Computed values

## Sr3GeS (Pm-3m, cubic)
DFT-r2SCAN results
unit cell volume (5 atoms): 174.9 Å³

## PbTaCSn (P3m1, trigonal)
DFT-PBEsol results
conventional cell volume: 84.58 Å³
number of formula units Z: 1

## Pb2Bi2S5 (Pnma, orthorhombic)
r2SCAN+rVV10 results
unit cell volume: 931.0 Å³
number of formula units Z: 4

## Sn (Pm-3m)
vdW-DF2 results
conventional cell volume (1 atom): 34.51 Å³

## SrSnSSe (Pmm2)
DFT-PBEsol results
cell volume V: 108.8 Å³
number of formula units Z: 1
volume per atom: 27.20 Å³

## In3P2As (P3m1, trigonal)
r2SCAN+D3(BJ) results
unit cell volume: 157.0 Å³
number of atoms in the cell: 6

## MnAl7Nb8O31F (Pm)
DFT-r2SCAN results
volume of the conventional unit cell: 575.5 Å³
number of formula units Z: 1

## TaWMo2S8 (P3m1, trigonal)
HSE06+D3(BJ) results
cell volume V: 204.5 Å³
number of atoms in the cell: 12

## gray arsenic
DFT-PBEsol results
conventional cell volume (hexagonal axes, 6 atoms): 125.2 Å³

## PdNiF6 (R-3)
r2SCAN+rVV10 results
cell volume (hexagonal axes): 271.1 Å³
number of formula units Z: 3

## Ga4NP2Sb (R3m, rhombohedral)
DFT-PBEsol results
unit-cell volume (hexagonal axes, 24 atoms): 473.4 Å³

## Nb(PF6)F4 (P-1, triclinic)
r2SCAN+rVV10 results
unit-cell volume: 315.1 Å³
number of formula units Z: 2
volume per atom: 13.13 Å³

## rhombohedral praseodymium aluminate
DFT-PBE results
unit cell volume (hexagonal axes): 325.0 Å³
number of atoms in the cell: 30
volume per atom: 10.83 Å³

## BaSrBiVO6 (R3, rhombohedral)
DFT-HSE06 results
unit cell volume (hexagonal axes): 451.3 Å³
number of formula units Z: 3

## LuNi4Au (F-43m, cubic)
PET-OMat-S (machine-learned potential) results
conventional cell volume (Z = 4): 329.0 Å³

## SrGeF6 (strontium hexafluorogermanate) (Fm-3m, cubic)
DFT-r2SCAN results
volume of the conventional unit cell: 595.0 Å³
number of formula units Z: 4

## LiAgSO4 (I-4, tetragonal)
TM results
volume of the conventional unit cell (14 atoms): 191.6 Å³
volume per atom: 13.69 Å³

## W3VS7Se (P3m1, trigonal)
PBE+D3(BJ) results
unit cell volume (Z = 1): 209.1 Å³

## YGa2Si2 (P-3m1, trigonal)
PET-OMat-S (machine-learned potential) results
unit cell volume (5 atoms): 102.4 Å³
volume per atom: 20.48 Å³

## CdRh2O4 (Fd-3m, cubic)
DFT-r2SCAN results
volume of the conventional unit cell: 680.4 Å³
number of atoms in the cell: 56
volume per atom: 12.15 Å³

## Al3B2P5 (Imm2, orthorhombic)
MACE-MPA-0 (machine-learned potential) results
conventional cell volume: 337.2 Å³
number of atoms in the cell: 20
volume per atom: 16.86 Å³

## MgGaF5 (C2221, orthorhombic)
DFT-r2SCAN results
unit cell volume: 306.9 Å³
number of atoms in the cell: 28

## Hg7S6Te (R-3m, rhombohedral)
DFT-PBEsol results
cell volume (hexagonal axes, Z = 3): 891.6 Å³
volume per atom: 21.23 Å³

## ScB4Sb5 (I-4, tetragonal)
DFT-PBEsol results
conventional cell volume (20 atoms): 414.1 Å³